First-principles data

Compound & Symmetry & Theory & Remark & Mixing enthalpy with respect to Fm-3m Mg$_2$Ge and Fm-3m Mg$_2$Sn [meV per atom] \\
\hline
ordered Mg$_2$Sn$_{0.5}$Ge$_{0.5}$ & P4/mmm & HSE06 & doubtful: it includes the strain energy of another functional's geometry & 17.26 \\